crystal; space group; method; calculated smallest direct gap [eV]
HfLi2O6Te; R3, no. 146; GW (G0W0 from PBE); 6.029